DFT results

compound & symmetry & functional & unit cell volume [Å³] & number of formula units Z \\
\hline
L12 ZrRh$_{3}$ & Pm$\bar{3}$m, #221 & LDA & 58.33 & 1 \\